tetragonal Sr4Ag2O in I4/mmm, #139 by r²SCAN => unscreened free-carrier plasma energy ħω_p 3.07 eV, minimum Drude plasma frequency over polarization directions 1.87 eV, lowest plasmon excitation energy 2.67 eV, width Δ(ħω) of the transparency band above the plasmon 0.05 eV, plasmonic figure of merit −ε′/ε″ at 633 nm 0.94, solar energy absorption of an opaque layer 43 %
orthorhombic Pd3Pt3In2 in Pmmm, #47 by r²SCAN => formation energy -0.5 eV per atom
monoclinic In6S2Se2Te5 in C2/m, #12 by rVV10 => formation energy -0.4 eV per atom
orthorhombic ordered In0.5Ga0.5Bi in Pmm2, #25 by OFR2 => formation energy 0.1 eV per atom
Sr2Ag6In in P-3m1 by PET-MAD-S 1.6 (machine-learned potential) => cell volume per atom 23 Å³ per atom
orthorhombic Ta2S in Pbcm, #57, at 300 K by r²SCAN => third-order force as a percentage of the second-order force for classical thermal displacements 13, percentage contribution of four-phonon processes to the scattering of heat-carrying phonons 3, coherence contribution to lattice thermal conductivity in percent 2
6R-tantalum diselenide in R3m, #160, substitutional Gd impurity at the Ta site (Gd_Ta) (site 2 of 2), 1 in 8 by mBEEF => average DOS within approximately ±0.4 eV of the Fermi level 0.433 states/eV per atom, spin polarisation of the electronic states near the Fermi level 10.43 %, net spin magnetic moment per cell 7.287 μ_B, largest local magnetic moment (spin contribution) 6.886 μ_B
monoclinic Ba3RhPd in P2_1/m, #11 by r²SCAN => bulk modulus B0 24 GPa